LDA predicts that the (101) facet of tetragonal In4RhSc5 [P4/mmm] (12.5 Å film) (remark: doubtful) has a spin polarization P close to the Fermi level of 1.51 %.
r²SCAN predicts that cubic BiPt4Dy4Sb3 [P-43m] has a spin polarization P close to the Fermi level of -84.12 % and a maximum site-projected spin moment of 4.915 Bohr magnetons.